{"compound": "Ti2SbSe6", "space_group": "C2/m", "method": "r2SCAN+rVV10", "shear elastic modulus [GPa]": 17.4, "Young's modulus E [GPa]": 44.6, "negative ratio of transverse to axial strain": 0.28, "ρ_calc [g cm⁻³]": 5.26, "bulk modulus under hydrostatic loading [GPa]": 27.9, "universal anisotropy index A^U": 5.7}
{"compound": "BaOsO3", "space_group": "Pm-3m", "method": "r²SCAN", "shear elastic modulus [GPa]": 99.6, "Young's modulus E [GPa]": 256, "negative ratio of transverse to axial strain": 0.28, "ρ_calc [g cm⁻³]": 9.55, "bulk modulus under hydrostatic loading [GPa]": 196, "universal anisotropy index A^U": 0.23}
{"compound": "monoclinic O9 P3 Y1", "space_group": "Cc, No. 9", "method": "r²SCAN", "shear elastic modulus [GPa]": 27.3, "Young's modulus E [GPa]": 65.2, "negative ratio of transverse to axial strain": 0.19, "ρ_calc [g cm⁻³]": 2.82, "bulk modulus under hydrostatic loading [GPa]": 33.6, "universal anisotropy index A^U": 0.91}
{"compound": "orthorhombic Co1 Sb1 Te1", "space_group": "Pmn21, No. 31", "method": "r²SCAN", "shear elastic modulus [GPa]": 71.9, "Young's modulus E [GPa]": 174, "negative ratio of transverse to axial strain": 0.21, "ρ_calc [g cm⁻³]": 8.16, "bulk modulus under hydrostatic loading [GPa]": 99.9, "universal anisotropy index A^U": 0.34, "experiment": "Co1 Sb1 Te1 (marcasite type, Pnnm): density = 8.11 g/cm³ (298 K, X-ray density)"}